Q: What does MACE-MPA-0+D3(BJ) (machine-learned potential) give for Al₃N₂P [No. 44]?
A: The cell volume V (12 atoms) is 154.8 Å³.

Q: What does DFT-r2SCAN give for F₆IrZn [No. 148]?
A: The cell volume V (hexagonal axes) is 298.1 Å³ and the number of formula units Z is 3.

Q: What does DFT-r2SCAN give for NaPdSn [Pnma]?
A: The cell volume V is 261.0 Å³, the number of formula units Z is 4 and the volume per atom is 21.75 Å³.

Task: estimate the DFT-PBE result for FeTi [No. 221].
Answer: cell volume V (2 atoms) 25.81 Å³

Q: What does r2SCAN+SOC give for Ag₉Cu [No. 123]?
A: The cell volume V (Z = 1) is 166.8 Å³.

Q: What does DFT-r2SCAN give for Dy2OsGa3 [P63/mmc]?
A: The cell volume V is 220.1 Å³ and the number of formula units Z is 2.

Task: estimate the r2SCAN+rVV10 result for LaNbS₄ [No. 140].
Answer: cell volume V (Z = 4) 709.7 Å³

Task: estimate the DFT-HSE06 result for ordered CsCd₀.₅Zn₀.₅F₃ [No. 225].
Answer: cell volume V 666.2 Å³ and number of atoms in the cell 40